Computed values

OS2Tm2 (#14), calculated at 600 K
functional: DFT (r2SCAN)
phonon frequency at which cumulative κ_lat reaches 50% of the total: 43 cm⁻¹
phonon frequency at which cumulative κ_lat reaches 90% of the total: 134 cm⁻¹